DFT results

Rh3InSnS2 in R-3m by r2SCAN + SOC -> valence-band spin splitting Δv 0.00 meV, VB spin-splitting coefficient α 0.00 eV Å, spin-orbit-induced spin splitting in the conduction band 0.00 meV, spin-splitting parameter α of the conduction band 0.00 eV Å
In9Nd11Ni4 in #65 by r2SCAN -> Vzz(Ni) 6.99 ×10²¹ V/m², asymmetry parameter η of the Ni EFG tensor 0.57, magnitude of the Ni quadrupole coupling constant 27.4 MHz, highest zero-field quadrupole resonance frequency of the Ni nuclei 14.4 MHz
BiGaIn2S6 in #11, T/K = 300 by r2SCAN+rVV10 -> median MFP of heat-carrying phonons 27 nm, median speed of heat-carrying phonons 1.7 km s⁻¹, thermal-conductivity-weighted median phonon lifetime 15 ps
CsO8P2Ta in #12 by r2SCAN -> magnitude of the Ta quadrupole coupling constant 467 MHz, highest zero-field quadrupole resonance frequency of the Ta nuclei 92.7 MHz, Vzz(P) -5.50 ×10²¹ V/m², asymmetry parameter η of the P EFG tensor 0.12
CuAl2O4 in I41/amd by r2SCAN -> elastic shear modulus 89.6 GPa, E 235 GPa, Poisson's ratio ν 0.31, D_calc 4.62 g/cm^3, bulk modulus 200 GPa, universal anisotropy factor AU 0.33; vs lab value: CuAl2O4 (Fd-3m): density 4532 kg/m³, or 4.532 g/cm³ (293 K)
Sc4COS2 in P2/m by r2SCAN -> stiffness matrix element C44 105 GPa, stiffness matrix element C55 103 GPa, stiffness matrix element C66 89.3 GPa, stiffness matrix element C15 -14.1 GPa, stiffness matrix element C25 11.0 GPa, stiffness matrix element C35 -0.4 GPa
Au6InZn in #123 by r2SCAN -> 5p orbital population per In atom (occupied states) 2.5, band center ε_5p − EF of occupied In states -4.30 eV
Sr2ThZrN4 in P2/m by r2SCAN -> energy above the convex hull 51 meV/atom, cohesive energy of the solid 5.79 eV per atom, D_calc 7.01 g/cm^3, formation energy with SOC -1.500 eV per atom